Simulation summary

* Cr4NiCuSe8 (space group F-43m, #216), single Cu ↔ Ni site swap, charge: 0: DFT-r2SCAN site-exchange energy for two neighboring atoms 0.09 eV
* CdTe, single Cd ↔ Te site swap, charge: 0: r2SCAN+rVV10 site-exchange energy for two neighboring atoms 4.88 eV
* Co21Zr2B6 (space group Fm-3m, #225), single Co ↔ Zr site swap, charge: 0: DFT-r2SCAN site-exchange energy for two neighboring atoms 0.34 eV
* BaNb4O6 (space group P4/mmm), Ba and Nb on each other's sites, charge: 0: DFT-r2SCAN (remark: ends as another defect, in which an exchanged atom lies far from the site that it was given) site-exchange energy for two neighboring atoms 7.05 eV